First-principles data

We ran HSE06 + SOC on conduction-band electrons in Ca3Sb4Sr2 (P2_1/c) and found that its Seebeck coefficient (1e+18 cm⁻³ doping, 300 K) is -682 μV/K, its Seebeck coefficient (1e+19 cm⁻³ doping, 300 K) is -484 μV/K, its Seebeck coefficient (1e+20 cm⁻³ doping, 300 K) is -285 μV/K and its Seebeck coefficient (1e+21 cm⁻³ doping, 300 K) is -89 μV/K.